CrPSe3 [P2_1/m]; r²SCAN+rVV10; E_f -0.45 eV atom⁻¹
Cs2HgSn3Se8 [P212121]; DFT-LDA; E_f -0.57 eV atom⁻¹
SrNi2SiGe [I4mm]; DFT-LDA (remark: doubtful: it includes the strain energy of another functional's geometry); E_f -0.61 eV atom⁻¹
Al7NP3As3 [R3m]; SevenNet-0 (machine-learned potential); E_f -0.52 eV atom⁻¹
TaNiIrAl [F-43m]; r²SCAN; E_f -0.62 eV atom⁻¹
Sr2Pd5In3 [Ibam]; r²SCAN; E_f -0.63 eV atom⁻¹
Cu5Mn2O10 [P-1]; r²SCAN+U; E_f -0.97 eV atom⁻¹
GaPSe2S2 [C2]; HSEsol; E_f -0.43 eV atom⁻¹
BaO4 [C2/c]; MACE-MPA-0 (machine-learned potential); E_f -1.32 eV atom⁻¹
CuHg2GaTe2SeS [P1]; vdW-DF-cx (remark: doubtful: it includes the strain energy of another functional's geometry); E_f -0.22 eV atom⁻¹
Na2InBiI6 [R3]; HSE; E_f -0.94 eV atom⁻¹
NdCuOTe [P4/nmm]; r²SCAN+rVV10; E_f -2.02 eV atom⁻¹
ordered SrHf0.5Zr0.5O3 [P4/m]; GGA-PBEsol; E_f -3.45 eV atom⁻¹
ordered Cd0.25Zn0.75Se0.75Te0.25 [P3m1]; GGA-PBEsol; E_f -0.55 eV atom⁻¹
CuWO4 [I41/a]; r²SCAN+U; E_f -1.64 eV atom⁻¹ [observed: CuWO4 (P-1): formation enthalpy = -1105 kJ/mol (298 K)]
Li5AsS4Br2 [Amm2]; r²SCAN+rVV10; E_f -1.20 eV atom⁻¹
ordered TiS1.5Se0.25Te0.25 [P3m1]; PET-OMAD-S (machine-learned potential) (remark: doubtful: it includes the strain energy of another functional's geometry); E_f -1.26 eV atom⁻¹
MgPtIrO6 [P-31c]; r²SCAN; E_f -1.15 eV atom⁻¹
CdGeBi2 [I-42d]; r²SCAN; E_f 0.13 eV atom⁻¹
TaFeRuIr [Pmmm]; r²SCAN; E_f -0.37 eV atom⁻¹
K4O(NO2)2 [Ccce]; r²SCAN; E_f -1.04 eV atom⁻¹
AgIn4AlTe8 [P-42m]; r²SCAN+rVV10; E_f -0.41 eV atom⁻¹
AgGeSb [P2_13]; DFT-LDA (remark: doubtful: it includes the strain energy of another functional's geometry); E_f 0.22 eV atom⁻¹
Cs3RbPb5Po(CO3)4F4 [R3m]; PBE0; E_f -1.72 eV atom⁻¹